Simulation summary

Q: What does r2SCAN+U give for Na3Li3Fe2(CO3)2(PO4)2 (P1)?
A: The average Bader charge of Na is 0.89 e, the average Bader charge of Li is 0.91 e, the average Bader charge of Fe is 1.51 e, the average Bader charge of C is 2.34 e, the average Bader charge of P is 3.87 e and the average Bader charge of O is -1.49 e.

Task: estimate the r²SCAN result for Ba₂As₆O₁₁ (P1̄).
Answer: mean Bader basin volume V_Bader of Ba 24.3 Å^3, mean Bader basin volume V_Bader of As 17.9 Å^3 and mean Bader basin volume V_Bader of O 15.0 Å^3

Q: What does r²SCAN give for the (001) surface of Gd3Co2Ge4 (C2/m) (ending in half a plane of Ge over Gd)?
A: The electron work function is 3.54 eV.

Task: estimate the r²SCAN result for Au₃MnLa₂Ge₄ (P4̄m2).
Answer: partial DOS of La 5d states at E_F per eV and La atom 0.39, partial DOS of La 4f states at E_F per eV and La atom 0.063, partial DOS of Mn 3d states at E_F per eV and Mn atom 0.18, partial DOS of Au 5d states at E_F per eV and Au atom 0.091, partial DOS of Ge 4s states at E_F per eV and Ge atom 0.033 and partial DOS of Ge 4p states at E_F per eV and Ge atom 0.23

Task: estimate the HSE result for LaVP₂O₈ (C2).
Answer: high-frequency dielectric constant ε_∞ 3.15, real part of the refractive index 1.77, optical birefringence 0.062, reflectivity below the band gap 0.078 and optical polarizability 15.1 Å³ per formula unit

Q: What does r2SCAN+rVV10 give for Ir₂Pb₃Te₃ (R3̄)?
A: The ρ is 10.59 g cm⁻³, the energy above the convex hull of competing phases is 80 meV per atom and the cohesive energy of the solid is 4.25 eV per atom.

Task: estimate the r2SCAN+rVV10 result for SrRhBi (P21/m).
Answer: mean imaginary part of the interband dielectric function from 800 to 2500 nm 19

Task: estimate the r²SCAN result for PuDyK₂O₆ (Fm3̄m) (remark: 4f levels left out).
Answer: convex hull distance ΔE_hull 0.0 meV per atom, ρ 6.32 g cm⁻³ and net moment of the non-4f electrons 0.00 μB per formula unit

Q: What does r²SCAN give for Ba2Zn3 (Cmce)?
A: The absorptive part of the interband relative permittivity at 0.5 eV is 70, the absorptive part of the interband relative permittivity at 0.75 eV is 53, the absorptive part of the interband relative permittivity at 1 eV is 44, the absorptive part of the interband relative permittivity at 1.25 eV is 25, the absorptive part of the interband relative permittivity at 1.5 eV is 18 and the absorptive part of the interband relative permittivity at 2 eV is 15.

Q: What does r²SCAN give for Zn₃SeTe₂ (C222)?
A: The average electron effective mass is 0.09 m_e.

Q: What does r²SCAN give for Zn₇Au₂Pd₂ (C2/m)?
A: The principal component of the electric field gradient at the palladium site is 3.76 ×10²¹ V/m², the EFG asymmetry (Pd) is 0.94, the magnitude of the Pd quadrupole coupling constant is 60.1 MHz and the highest NQR transition frequency for Pd is 16.0 MHz.

Q: What does PET-OMat-S+D3(BJ) (machine-learned potential) give for InSCl (P2₁/m) (remark: doubtful: it relaxed to a cell whose proportions differ from the given one's by over 8%)?
A: The lowest q = 0 optical phonon frequency ν_opt (minus sign if imaginary) is 41.75 1/cm.

Task: estimate the PBEsol+U result for manganese hexafluorozirconate (MnZrF₆) (R3̄) (remark: doubtful: it relaxed to a cell whose proportions differ from the given one's by over 8%; without LO-TO splitting).
Answer: maximum zone-center phonon frequency (no LO-TO splitting) 608 1/cm

Task: estimate the r2SCAN+rVV10 result for BiNiLa₂ (Pnma).
Answer: Fermi-level density of states 0.21 per eV per atom

Task: estimate the r²SCAN result for BaSn3 (P63/mmc).
Answer: average Bader charge of Ba 1.24 e and average Bader charge of Sn -0.41 e

Q: What does r2SCAN+rVV10 with HSE06 band edges give for SrTiN₂ (001) [P4/nmm]/BiCuS₂ (001) [Pnma]?
A: The valence band step from BiCuS₂ to SrTiN₂ is 0.892 eV and the conduction band step from BiCuS₂ to SrTiN₂ is 1.61 eV.